First-principles data

BeSi5C4N2 (P-4m2), carriers: electrons
functional: PBEsol, with HSE06's band energies
acoustic phonons' share of the electrons' resistance, to the nearest 5%: 20 %
electrons' density-of-states mass on HSE06's bands: 0.68 mₑ

SnSr2Se2S2 (Ama2)
functional: PBEsol, with HSE06's band energies
acoustic phonons' share of the electrons' resistance, to the nearest 5%: 5 %
momentum relaxation time of electrons: 14 fs
electron mobility from full matrix elements, along the best axis: 72 cm²/(V s)
size of the Seebeck coefficient with 10¹⁸ electrons per cm³, by that model: 350 μV/K
electrons' density-of-states mass on HSE06's bands: 0.39 mₑ
acoustic phonons' share of the holes' resistance, to the nearest 5%: 5 %